Computed values

KCu2NbS4 (Ama2) / r2SCAN (remark: signs depend on the cell's orientation) / r51 Pockels coefficient -2.35 pm/V / r42 Pockels coefficient 1.24 pm/V / r13 Pockels coefficient -1.18 pm/V / r23 Pockels coefficient 1.13 pm/V / r33 Pockels coefficient 1.05 pm/V